DFT (PBEsol) run on YAgS2 [P3m1] finished: bulk elastic modulus = 73 GPa